Simulation summary

the RPA on formation and cohesion (on r2SCAN's orbitals) gives Zr2(CN2)N2 in #14 a RPA atomization energy per atom of 6.46 eV per atom.
the RPA on formation and cohesion (on r2SCAN's orbitals) gives Hf2Zr2CN3 in #166 a RPA atomization energy per atom of 7.41 eV per atom.